Computed values

## fluorite-type SiO2 (Fm-3m)
LDA results
total energy with respect to the rutile-type structure: 1098 meV atom⁻¹